monoclinic Pb$_2$ZnCl$_6$ [C2/c, no. 15] was studied in r2SCAN+rVV10, where its cell volume equals 956.9 Å³ and its number of atoms in the cell equals 36.
rhombohedral WSTe [R3m, no. 160] was studied in PBE+D3(BJ), where its cell volume (hexagonal axes, 9 atoms) equals 185.1 Å³.
Within SevenNet-0 (machine-learned potential), trigonal Sn$_3$NbGa$_2$N$_2$ [P3m1, no. 156] is found to have a cell volume (8 atoms) of 156.5 Å³ and a volume per atom of 19.56 Å³.
WMo3 [C2/m] was studied in DFT-r2SCAN, where its cell volume (8 atoms) equals 125.7 Å³.
Within DFT-PBE, rhombohedral KNbO3 [R3m] is found to have a cell volume (hexagonal axes) of 201.1 Å³ and a number of atoms in the cell of 15.
W4Sb2Se11 [P312] was studied in optB86b-vdW, where its cell volume (Z = 3) equals 1171 Å³.
Within r2SCAN+rVV10, triclinic Rb$_2$Li$_2$GeO$_4$ [P$\bar{1}$, no. 2] is found to have a cell volume (Z = 2) of 264.1 Å³.
Within DFT-r2SCAN, Sc5C [R-3m] is found to have a cell volume (hexagonal axes, 18 atoms) of 388.5 Å³.